Computed values

Compound; Space group; Theory; Result
LaY₃Mn₄Si₄; P4mm, tetragonal; r2SCAN; net magnetic moment μ 0.00 μ_B/atom
MgZr₅In₄; P4/mmm, tetragonal; r2SCAN; "unscreened free-electron (Drude) plasma energy 4.19 eV; smallest eigenvalue of the unscreened plasma frequency tensor 2.66 eV; position of the lowest plasmon resonance 14.27 eV; fraction of incident sunlight absorbed by an opaque specimen 46 %; fraction of daylight transmitted by a 10-nm-thick film 29 %; hyperbolic bandwidth 0.00 eV"